DFT results

formula  functional  calculated G0W0 band gap without excitonic effects [eV]
CaIrO3-type magnesium metagermanate  G₀W₀@r²SCAN, before the exciton  5.57